DFT results

DD-RSH-CAM run on monoclinic gallia, interstitial magnesium (Mgᵢ) (remark: further charges may be stable) finished: transition level above valence band (+2/+1) = 5.61 eV, transition level below conduction band (+2/+1) = 0.12 eV, transition level above valence band (+1/0) = 5.70 eV, transition level below conduction band (+1/0) = 0.03 eV
r²SCAN run on Pu3Al (space group Pm-3m) finished: states at the Fermi level = 0.66 per eV per atom
PET-OMat-S (machine-learned potential) run on Rh3Co (space group Pm-3m) finished: volume = 13 Å³/atom
r²SCAN run on intermetallic TiNi₂Zn₃ (space group Fd3̄m) finished: computed band gap = 0.0 eV